First-principles data

With the study of adsorption in HSE06+D4 (starting from r2SCAN's structures), we obtain for B20 RuGe (210) an oxygen adsorption energy E_ads at the HSE06-D4 level of 0.37 eV, a sulfur adsorption energy E_ads at the HSE06-D4 level of -1.89 eV and an E_ads(O) − E_ads(S) (HSE06+D4) of 2.257 eV.